{"compound": "Sn5O10P2", "space_group": "P-1", "system": "(010)-oriented surface, O-terminated, with O and 2 Sn beneath", "method": "r²SCAN", "change in distance of the outermost O atoms from the slab midplane on relaxation [Å]": -0.31}
{"compound": "rhombohedral Sb2Te3", "space_group": "R-3m", "system": "Te vacancy, site 6c at 0 0 0.21, in the growth that favours it most", "method": "r2SCAN+rVV10 with HSE06 band edges", "remark": "further charges may be stable", "midgap formation energy [eV]": 1.22}
{"compound": "VIn3Tl3Br8", "space_group": "R-3m", "method": "HSE06", "maximum absolute site-projected moment within V spheres [μ_B]": 2.62}
{"compound": "PtV7", "space_group": "I4/mmm", "method": "r²SCAN", "shear modulus [GPa]": 79.5, "E-modulus [GPa]": 213, "Poisson's ratio ν": 0.34, "ρ [g/cm3]": 8.59, "modulus of hydrostatic compression [GPa]": 218, "elastic anisotropy index Aᵁ": 0.34}
{"compound": "ZrSi2", "space_group": "I4/mmm", "method": "mBEEF", "electronic density of states near the Fermi level (within about 0.2 eV) [states/eV per atom]": 0.680, "average electron speed at the Fermi level [10⁵ m/s]": 5.226, "relative energy vs. the Cmcm polymorph [meV per atom]": 304.7}
{"compound": "SrPt2ZnGe", "space_group": "I-4m2", "method": "PET-OMAD-S (machine-learned potential)", "elastic constant C44 [GPa]": 30.64, "ν_VRH": 0.404, "aggregate compressional wave velocity VP [km s⁻¹]": 3.581, "isotropic aggregate VS [km s⁻¹]": 1.440, "θD from the mean sound velocity [K]": 180.2}
{"compound": "SnGeSe2", "space_group": "Pmn21", "system": "Al substituting for Sn, 12.5% Al", "method": "r2SCAN+rVV10", "cell parameter a [Å]": 3.942, "b [Å]": 11.63, "c [Å]": 4.335, "average nearest-neighbor distance at the 3-coordinate dopant site [Å]": 2.486, "volumetric strain based on volume per atom [%]": -2.343}
{"compound": "gillespite (FeBaSi4O10)", "method": "r2SCAN+U shifted to the HSE06 gap", "photon energy at which the direct absorption coefficient reaches 1 μm⁻¹ [eV]": 4.91, "theoretical absorption onset relative to the band gap [eV]": 0.68, "photon energy at which the direct absorption coefficient reaches 10 μm⁻¹ [eV]": 6.24, "direct contribution to the absorption coefficient at 589 nm [per μm]": 0.00, "ideal PCE at 0.5 μm absorber thickness (direct transitions only) [%]": 0.0}